Computed values

According to DFT (PBEsol), monoclinic TaNbWAg3 [Pm, #6] has a density of states within about 0.2 eV of the Fermi level of 0.801 states/eV per atom, a Drude plasma energy (mean over directions) of 6.153 eV and a resistivity times mean free path, ρλ (mean over directions) of 7.498 10⁻¹⁶ Ω m².
According to r2SCAN+SOC, tetragonal BaGa4Si3 [P4/mmm, #123] (on the lattice of BaGa4Al3) has a density of states within about 0.2 eV of the Fermi level of 0.338 states/eV per atom.
According to r2SCAN meta-GGA, rhombohedral Ta2W4Mo [R-3m, #166] (-0.8% uniaxial strain along [0001]) has a density of states within about 0.2 eV of the Fermi level of 0.376 states/eV per atom, an energy relative to the unstrained cell of 0.824 meV/atom and a uniaxial stress, positive in tension of -2.061 GPa.
According to WC+SOC, tetragonal Mg2Y [I4/mmm, #139] has a density of states within about 0.2 eV of the Fermi level of 0.922 states/eV per atom and a mean Fermi velocity of 4.210 10⁵ m/s.
At the BEEF-vdW level, tetragonal LaRu2Al2B [P4/mmm, #123] shows a density of states within about 0.2 eV of the Fermi level of 0.366 states/eV per atom.
According to HSE06 hybrid DFT, tetragonal ScZrIn [I4mm, #107] has a density of states within about 0.2 eV of the Fermi level of 0.491 states/eV per atom and a mean Fermi velocity of 4.706 10⁵ m/s.
According to r2SCAN meta-GGA, the (110) surface of Sr3Cu2In4 [C2/m] (17.2 Å film) (remark: doubtful: the cells may differ in a second way, such as a distortion that only some of them made, so their differences needn't come from the stated change) has a density of states within about 0.2 eV of the Fermi level of 0.611 states/eV per atom.
According to PBEsol+SOC, trigonal InMnVH6 [P312, #149] has a density of states within about 0.2 eV of the Fermi level of 0.233 states/eV per atom, a largest spin moment on one atom of 1.044 μB and a largest orbital moment on one atom, in size of 0.008 μB.
According to r2SCAN meta-GGA, orthorhombic NiAsTe [Pmn21, #31] has a density of states within about 0.2 eV of the Fermi level of 0.509 states/eV per atom.
According to DFT (PBEsol), cubic Mo6RuAl [Pm-3, #200] (remark: doubtful: the average over energy may be far from the value at the Fermi level itself, and can even change the other way) has a density of states within about 0.2 eV of the Fermi level of 1.259 states/eV per atom.
At the optB88-vdW level, CrFeH [Pmma] (+1.5% biaxial strain in the (100) plane, other dimensions held) shows a density of states within about 0.2 eV of the Fermi level of 0.844 states/eV per atom, an energy relative to the unstrained cell of 7.135 meV/atom and a mean in-plane stress, positive in tension of 8.937 GPa.
According to DFT-LDA, a sheet of TaSSe (+3% uniaxial strain along a shortest lattice vector) has a density of states within about 0.2 eV of the Fermi level of 0.796 states/eV per atom, an energy relative to the unstrained cell of 8.226 meV/atom and a uniaxial stress, positive in tension of 2.763 N/m.
According to r2SCAN+rVV10, TaTiGe [P-62m] (on the lattice of ZrTiGe) (remark: doubtful: the average over energy may be far from the value at the Fermi level itself, and can even change the other way) has a density of states within about 0.2 eV of the Fermi level of 0.765 states/eV per atom.
According to r2SCAN-L, monoclinic VHf2SeS5 [Cm, #8] (at 2 GPa) has a density of states within about 0.2 eV of the Fermi level of 0.410 states/eV per atom, a spin polarisation near the Fermi level of 92.38 % and a largest spin moment on one atom of 1.222 μB.
At the HSE06 hybrid DFT level, cubic Nb6MnTl [Pm-3, #200] shows a density of states within about 0.2 eV of the Fermi level of 0.511 states/eV per atom.
According to MGGAC, Heusler Co2MnGa (-0.8% uniaxial strain along [110]) has a density of states within about 0.2 eV of the Fermi level of 0.670 states/eV per atom, a mean Fermi velocity of 2.311 10⁵ m/s, a spin polarisation near the Fermi level of 11.29 % and a largest spin moment on one atom of 3.112 μB. When unstrained Co2MnGa (L21, Fm-3m) is measured, the ordered moment is 3 μB (for Mn).
According to WC, rhombohedral Pd2CuSn4 [R-3m, #166] (+3% biaxial strain in the (11-20) plane) has a density of states within about 0.2 eV of the Fermi level of 0.394 states/eV per atom, an energy relative to the unstrained cell of 11.27 meV/atom and a mean in-plane stress, positive in tension of 2.625 GPa.
According to N12-SX, tetragonal Sc2TiPd [P4/mmm, #123] has a density of states within about 0.2 eV of the Fermi level of 0.723 states/eV per atom and a mean Fermi velocity of 4.517 10⁵ m/s.
According to BEEF-vdW, HfTa3 [Fm-3m] has a density of states within about 0.2 eV of the Fermi level of 1.577 states/eV per atom and a mean Fermi velocity of 4.546 10⁵ m/s.
According to r2SCAN meta-GGA, rhombohedral Nb2Cr3Co [R-3m, #166] has a density of states within about 0.2 eV of the Fermi level of 1.513 states/eV per atom, a shear modulus (Hill average) of 67.39 GPa, a Young's modulus (Hill average) of 185.0 GPa, an elastic constant C11 of 338.2 GPa, an elastic constant C12 of 218.9 GPa and an elastic constant C13 of 168.7 GPa.
At the DFT (PBEsol) level, hexagonal Sc4InB2S [P-6m2, #187] shows a density of states within about 0.2 eV of the Fermi level of 0.683 states/eV per atom, a shear modulus (Hill average) of 37.03 GPa, a Young's modulus (Hill average) of 97.18 GPa, an elastic constant C11 of 119.9 GPa, an elastic constant C12 of 82.00 GPa and an elastic constant C13 of 46.85 GPa.
At the DFT (PBEsol) level, orthorhombic TiPS [Immm, #71] shows a density of states within about 0.2 eV of the Fermi level of 0.158 states/eV per atom.
According to HSE06 hybrid DFT, tetragonal Pt2Ag3 [I4/mmm, #139] (on the lattice of Pt2Pd3) has a density of states within about 0.2 eV of the Fermi level of 0.298 states/eV per atom.
According to r2SCAN meta-GGA, cubic cobalt(II) sulfide [F-43m, #216] has a density of states within about 0.2 eV of the Fermi level of 1.089 states/eV per atom and a mean Fermi velocity of 4.519 10⁵ m/s.